DFT results

crystal & space group & system & functional & remark & association energy for E_F = E_v + E_g/2 (energy released on pairing) [eV] & association energy for neutral defects (energy released on pairing) [eV] \\
\hline
4H-SiC & P6₃mc & Vac_Si–Fᵢ pair & hybrid DFT (HSE06) & v_Si–F_i can rearrange into a lower defect; v_Si can rearrange into a lower defect & 3.39 & 5.24 \\